First-principles data

[r2SCAN+rVV10] ScCuSn (P63mc): magnetization M = 0.0 μB/atom
[DFT-r2SCAN] PtMn (P4/mmm), +2.25% biaxial strain in the (110) plane, other dimensions held: magnetization M = 0.0 μB/atom